At the r2SCAN level, the (0001) face of ZnCa2Ge3 in P6_3/mmc, No. 194 shows a surface energy per unit area of 1.10 J/m2.

At the r2SCAN level, the (102) face of La3CaO4Se3 in Amm2, No. 38 shows a surface energy per unit area of 0.64 J/m2.

At the PBEsol level, the (010) surface of MgCdSSe in Pm (18.7 Å film) shows a surface energy per unit area of 0.46 J/m2.

According to r2SCAN, the (110) face of Ga6Cr2Hf3 in Pmmn, No. 59 has a surface energy per unit area of 1.67 J/m2.

At the r2SCAN level, the (01-12) face of indium trifluoride in R-3c, No. 167 shows a surface energy per unit area of 0.78 J/m2.

At the r2SCAN level, the (10-1) face of iron digermanide in C2/m, No. 12 (top layer Ge, then Ge and Fe) shows a surface energy per unit area of 1.01 J/m2.

According to r2SCAN, the (21-30) face of ZnNi3Mg2 in P6_3/mmc, No. 194 (treated as non-magnetic) has a surface energy per unit area of 1.66 J/m2.

At the r2SCAN level, the (411) face of SnNiHf10Sb4 in I422, No. 97 (treated as non-magnetic) shows a surface energy per unit area of 1.60 J/m2.

According to r2SCAN+rVV10, the (010) face of Sn2CuSb3 in Cc, No. 9 has a surface energy per unit area of 0.68 J/m2.

According to r2SCAN, the (111) face of cubic double perovskite MoCaBa2O6 (top layer half a plane of Ca, then Ba) has a surface energy per unit area of 1.15 J/m2.

At the r2SCAN level, the (112) surface of GaAlP2 in P-4m2 (ending in GaAlP2 over GaAlP2) shows a surface energy per unit area of 0.98 J/m2.

According to PBEsol, the (010) surface of La3Al4Ge2 in C2/m (4.3 Å film) has a surface energy per unit area of 1.23 J/m2.

At the r2SCAN level, the (103) face of Na7K2Sb3 in I4/mmm, No. 139 (remark: may be polar) shows a surface energy per unit area of 0.44 J/m2.

According to r2SCAN, the (111) face of InScRb2F6 in Fm-3m, No. 225 has a surface energy per unit area of 0.06 J/m2.

According to HSE06, the (110) surface of RhPt5 in P4/mmm (5.8 Å film) (remark: doubtful: it includes the strain energy of another functional's geometry) has a surface energy per unit area of 2.09 J/m2.

According to r2SCAN, the (001) face of yttrium monosilicide in Pnma, No. 62 (top layer YSi, then YSi) has a surface energy per unit area of 1.31 J/m2.

According to LDA, the (001) surface of PtPd8Sn2 in Immm (11.8 Å film) (remark: doubtful: it includes the strain energy of another functional's geometry) has a surface energy per unit area of 1.82 J/m2.

At the r2SCAN+rVV10 level, the (032) face of ZnAg2SiSe4 in Pc, No. 7 (remark: perhaps lowered by a distortion) shows a surface energy per unit area of 0.41 J/m2.

According to r2SCAN+rVV10, the (112) face of SnBeCu2Te4 in I-4, No. 82 (remark: may be polar) has a surface energy per unit area of 0.51 J/m2.

At the r2SCAN level, the (201) face of bixbyite divanadium trioxide shows a surface energy per unit area of 1.73 J/m2.

At the r2SCAN level, the (331) face of Zn2PtMn in Fm-3m, No. 225 shows a surface energy per unit area of 1.45 J/m2.

According to r2SCAN, the (0001) face of hexagonal Laves phase Be2Re has a surface energy per unit area of 2.93 J/m2.

At the r2SCAN level, the (11-20) surface of MnCo3 in P63/mmc (remark: perhaps lowered by a distortion) shows a surface energy per unit area of 1.27 J/m2.

At the r2SCAN level, the (100) face of VHfO4 in C2/m, No. 12 (6.0 Å thick) shows a surface energy per unit area of 0.68 J/m2.

According to r2SCAN+rVV10, the (110) surface of NaOH in P21/m (ending in H over NaO) has a surface energy per unit area of 0.30 J/m2.

According to PBEsol, the (211) face of Ru3Ge7 in Im-3m, No. 229 has a surface energy per unit area of 1.38 J/m2.

According to r2SCAN, the (310) face of A15 triniobium aluminide in Pm-3n, No. 223 has a surface energy per unit area of 2.24 J/m2.

According to r2SCAN, the (111) face of melilite-type Be2Y2SiO7 (remark: may be polar) has a surface energy per unit area of 1.64 J/m2.

At the r2SCAN+rVV10 level, the (010) face of C2H6KN4O4P in Fdd2, No. 43 (top layer H (out of NH), then NH (out of NH2), CO, O, H (out of NH2), NH, KP, N (out of NH) and NH2) shows a surface energy per unit area of 0.38 J/m2.

At the r2SCAN level, the (001) face of NiYSi3 in Cmmm, No. 65 (treated as non-magnetic) shows a surface energy per unit area of 1.77 J/m2.

According to PET-OMat-S (machine-learned potential), the (11-20) face of AlB2-type gadolinium diboride (4.9 Å thick) has a surface energy per unit area of 1.55 J/m2.

At the r2SCAN+rVV10 level, the (01-12) surface of Bi4CuSnIr7Se11 in R3 (remark: may be polar) shows a surface energy per unit area of 1.20 J/m2.